When lithium cadmium nickel fluoride (Li2CdNiF6) (R3) is calculated with r2SCAN+U, the electron effective mass for density of states calculations is 0.38 m₀, the effective conduction band density of states (300 K) is 5.9e+18 cm^-3, the separation between the lowest conduction band and the next one of the same spin is 0.90 eV, the opposite-spin CB edge relative to the overall CB minimum is 0.07 eV, the mh* is 20 m₀ and the hole density-of-states effective mass is 21 m₀.

When Ti2O2F (I4/mmm) (without spin polarization) is calculated with r2SCAN meta-GGA, the mean atomic volume is 10.3 A^3/atom.